Calculated properties

Compound, Space group, Method, Result
Li₂CoGaF₈, No. 65, r2SCAN + SOC, orbital magnetic moment of cobalt with spins along c 0.059 μB; orbital moment per Co atom (M ∥ a) 0.095 μB
TlCrTe₂, No. 164, r2SCAN + SOC, orbital moment per Tl atom (M ∥ a) 0.001 μB